Calculated properties

1. Cs2S3 (space group Cmc21): r2SCAN+rVV10 electron effective mass for density of states calculations 0.90 m0, effective density of states for electrons at T = 300 K 2.1e+19 cm^-3, E_CB2 − E_CB1 1.03 eV, hole effective mass 6.5 m0, hole density-of-states effective mass 7.1 m0, effective density of states in the valence band at 300 K 4.7e+20 cm^-3
2. ordered Cd₀.₅Zn₀.₅Te (space group P-4m2): r2SCAN+rVV10 electron effective mass for density of states calculations 0.11 m0, effective density of states for electrons at T = 300 K 8.7e+17 cm^-3, E_CB2 − E_CB1 1.28 eV, hole effective mass 0.49 m0, hole density-of-states effective mass 1.0 m0, effective density of states in the valence band at 300 K 2.7e+19 cm^-3
3. MgTiTeO₆ (space group P-31c): r2SCAN electron effective mass for density of states calculations 1.4 m0, effective density of states for electrons at T = 300 K 4e+19 cm^-3, E_CB2 − E_CB1 0.03 eV, hole effective mass 5.0 m0, hole density-of-states effective mass 20 m0, effective density of states in the valence band at 300 K 2.2e+21 cm^-3
4. sulphur (S) (space group P3₁21): r2SCAN+rVV10 electron effective mass for density of states calculations 1.7 m0, effective density of states for electrons at T = 300 K 5.6e+19 cm^-3, E_CB2 − E_CB1 0.12 eV, hole effective mass 0.90 m0, hole density-of-states effective mass 2.2 m0, effective density of states in the valence band at 300 K 8.5e+19 cm^-3
5. CsEr₂Cu₃S₅ (space group Cmcm): r2SCAN electron effective mass for density of states calculations 1.1 m0, effective density of states for electrons at T = 300 K 2.8e+19 cm^-3, E_CB2 − E_CB1 0.00 eV, hole effective mass 1.6 m0, hole density-of-states effective mass 2.5 m0, effective density of states in the valence band at 300 K 9.7e+19 cm^-3
6. Cs2Li2BaBr6 (space group C2/m): r2SCAN+rVV10 electron effective mass for density of states calculations 0.42 m0, effective density of states for electrons at T = 300 K 6.8e+18 cm^-3, E_CB2 − E_CB1 0.67 eV, hole effective mass 3.1 m0, hole density-of-states effective mass 6.0 m0, effective density of states in the valence band at 300 K 3.7e+20 cm^-3
7. In4IBr3 (space group Cmmm): r2SCAN+rVV10 electron effective mass for density of states calculations 0.37 m0, effective density of states for electrons at T = 300 K 5.6e+18 cm^-3, E_CB2 − E_CB1 0.23 eV, hole effective mass 0.26 m0, hole density-of-states effective mass 0.39 m0, effective density of states in the valence band at 300 K 6e+18 cm^-3
8. NH₄CdBr₃ (space group Pnma): r2SCAN+rVV10 electron effective mass for density of states calculations 0.33 m0, effective density of states for electrons at T = 300 K 4.8e+18 cm^-3, E_CB2 − E_CB1 0.56 eV, hole effective mass 2.2 m0, hole density-of-states effective mass 5.5 m0, effective density of states in the valence band at 300 K 3.2e+20 cm^-3
9. C₁₃H₉NO₃ (space group P-1): r2SCAN+rVV10 electron effective mass for density of states calculations 9.8 m0, effective density of states for electrons at T = 300 K 7.7e+20 cm^-3, E_CB2 − E_CB1 0.21 eV, hole effective mass 11 m0, hole density-of-states effective mass 12 m0, effective density of states in the valence band at 300 K 1.1e+21 cm^-3
10. K₃NaTl₄Br₈ (space group R-3m): r2SCAN+rVV10 electron effective mass for density of states calculations 0.46 m0, effective density of states for electrons at T = 300 K 7.7e+18 cm^-3, E_CB2 − E_CB1 0.35 eV, hole effective mass 1.2 m0, hole density-of-states effective mass 1.3 m0, effective density of states in the valence band at 300 K 3.6e+19 cm^-3
11. Y3NTe3 (space group P21/c): r2SCAN+rVV10 electron effective mass for density of states calculations 1.8 m0, effective density of states for electrons at T = 300 K 6e+19 cm^-3, E_CB2 − E_CB1 0.09 eV, hole effective mass 0.47 m0, hole density-of-states effective mass 0.55 m0, effective density of states in the valence band at 300 K 1e+19 cm^-3
12. SrYAuTe₃ (space group Cmcm): r2SCAN+rVV10 electron effective mass for density of states calculations 1.3 m0, effective density of states for electrons at T = 300 K 3.5e+19 cm^-3, E_CB2 − E_CB1 0.00 eV, hole effective mass 0.39 m0, hole density-of-states effective mass 0.52 m0, effective density of states in the valence band at 300 K 9.3e+18 cm^-3
13. Cs₃Au₂Br (space group Immm): r2SCAN electron effective mass for density of states calculations 0.89 m0, effective density of states for electrons at T = 300 K 2.1e+19 cm^-3, E_CB2 − E_CB1 0.44 eV, hole effective mass 1.3 m0, hole density-of-states effective mass 2.6 m0, effective density of states in the valence band at 300 K 1e+20 cm^-3
14. C₁₇H₁₉ClO (space group P-1): r2SCAN+rVV10 electron effective mass for density of states calculations 7.3 m0, effective density of states for electrons at T = 300 K 4.9e+20 cm^-3, E_CB2 − E_CB1 0.01 eV, hole effective mass 8.9 m0, hole density-of-states effective mass 7.7 m0, effective density of states in the valence band at 300 K 5.4e+20 cm^-3
15. ordered Cd₀.₂Zn₀.₈Se (space group I-4m2): r2SCAN electron effective mass for density of states calculations 0.12 m0, effective density of states for electrons at T = 300 K 1.1e+18 cm^-3, E_CB2 − E_CB1 1.65 eV, hole effective mass 0.73 m0, hole density-of-states effective mass 1.6 m0, effective density of states in the valence band at 300 K 5e+19 cm^-3
16. AgAl₅Se₈ (space group P-42m): r2SCAN+rVV10 electron effective mass for density of states calculations 0.28 m0, effective density of states for electrons at T = 300 K 3.7e+18 cm^-3, E_CB2 − E_CB1 0.05 eV, hole effective mass 0.98 m0, hole density-of-states effective mass 3.7 m0, effective density of states in the valence band at 300 K 1.8e+20 cm^-3